{"formula": "LaBiOSe2", "sg": "R-3m", "xc": "HSE06+D3", "net magnetic moment μ [Bohr magnetons per atom]": 0.0}
{"formula": "K6AsI3", "sg": "P-3m1", "xc": "PBE", "volume [A^3/atom]": 50}
{"formula": "KSnSb", "sg": "P6_3mc", "xc": "PBE", "mass per unit volume [g cm⁻³]": 4.09, "crystal binding energy relative to isolated atoms [eV/atom]": 2.59}
{"formula": "BaZnBi2", "sg": "I4/mmm", "xc": "r2SCAN+rVV10", "mass per unit volume [g cm⁻³]": 8.15, "formation energy with respect to competing phases [meV/atom]": 1, "crystal binding energy relative to isolated atoms [eV/atom]": 2.87, "electronic density of states at the Fermi level N(E_F) [per eV per atom]": 0.14, "expt.": "density = 7.98 g/cm³ (SrZnBi2 type, single crystal, X-ray density, X-ray diffraction)"}
{"formula": "SiIF5", "sg": "Cm", "xc": "r2SCAN+D4", "net magnetic moment μ [Bohr magnetons per atom]": 0.0}
{"formula": "Mg2CuAlGe2", "sg": "P-4m2", "xc": "PBE", "net magnetic moment μ [Bohr magnetons per atom]": 0.0}
{"formula": "perovskite CaCoH3", "xc": "r2SCAN", "mass per unit volume [g cm⁻³]": 3.87, "formation energy with respect to competing phases [meV/atom]": 2, "crystal binding energy relative to isolated atoms [eV/atom]": 3.28}
{"formula": "beta-K2Hg3Ge2S8", "case": "uniaxial [100] strain of +3%, laterally clamped", "xc": "LAK", "calculated E_g^dir [eV]": 2.635}
{"formula": "MgO", "sg": "Fm-3m", "case": "-2.4% biaxial strain in the (111) plane", "xc": "SevenNet-0+D3(BJ) (machine-learned potential)", "strain energy per atom [meV/atom]": 12.22, "average in-plane normal stress (+ tensile, − compressive) [GPa]": -9.447}
{"formula": "TlBa2O3F", "sg": "P4/nmm", "xc": "r2SCAN", "mass per unit volume [g cm⁻³]": 7.04, "formation energy with respect to competing phases [meV/atom]": 17, "crystal binding energy relative to isolated atoms [eV/atom]": 4.63}
{"formula": "NiO2", "sg": "Pnnm", "xc": "HSE06", "calculated direct band gap [eV]": 0.58}
{"formula": "TiHf2C2N", "sg": "I4mm", "case": "neutral C vacancy (next to 5 Hf and 1 Ti), 30-atom cell, from the pure elements", "xc": "MACE-MPA-0 (machine-learned potential)", "formation energy [eV]": 1.8}